[r2SCAN+rVV10] rubidium lead arsenide RbPbAs (P6₃mc, No. 186): distance to the next valence band = 0.55 eV
[r2SCAN+rVV10] HgK₂SiS₄ (C2, No. 5): distance to the next valence band = 0.25 eV
[r2SCAN+rVV10] potassium zinc chloride K₄ZnCl₆ (R3̄c, No. 167): distance to the next valence band = 0.00 eV
[r2SCAN+rVV10] PbTl₂Cl₂F₂ (I4/mmm, No. 139): distance to the next valence band = 2.03 eV